First-principles data

Compound  Space group  Method  Result
GeV$_2$O$_6$  No. 2  r²SCAN+U  elastic constant C$_{44}$ 41.3 GPa; elastic constant C$_{55}$ 123 GPa; elastic constant C$_{66}$ 77.1 GPa; elastic constant C$_{14}$ 21.7 GPa; elastic constant C$_{15}$ 20.8 GPa; elastic constant C$_{16}$ -18.6 GPa
CrV3P4  Pm  PBEsol+DMFT  largest persistent d-electron local moment in the paramagnet 0.315 Bohr magnetons; max. d-shell μ$_{inst}$ 1.965 Bohr magnetons; quasiparticle mass enhancement 1.313